At the PET-OMat-S (machine-learned potential) level, AuIn4LiSr2 (space group Amm2, No. 38) shows a unit cell volume (Z = 2) of 430.1 Å³ and a volume per atom of 26.88 Å³.